Ra2LaMoO6 in No. 225, -1.5% (001) biaxial strain by PET-MAD-S 1.6 (machine-learned potential) => frequency of the lowest Γ-point optical mode (negative values denote imaginary frequencies) -58.48 1/cm
BaSrPdAg in No. 216 by HSE06 hybrid DFT => frequency of the lowest Γ-point optical mode (negative values denote imaginary frequencies) 42.28 1/cm
C18H10Cl2N2O4 in No. 14, pressure: 6 GPa by optPBE-vdW => frequency of the lowest Γ-point optical mode (negative values denote imaginary frequencies) 52.91 1/cm
CaLu2O4 in No. 63 by r2SCAN meta-GGA => frequency of the lowest Γ-point optical mode (negative values denote imaginary frequencies) 35.87 1/cm, κ_l,avg (300 K) 6.997 W/(m·K), lattice thermal conductivity (κ_xx + κ_yy + κ_zz)/3 at room temperature with one isotope per element 7.014 W/(m·K)